- Ti2FeIr2PtAl2 [P-4m2]: DFT (LDA) total spin moment 0.00 μB per formula unit
- GeLaMn₂Si [I4mm]: DFT-r2SCAN total spin moment 0.00 μB per formula unit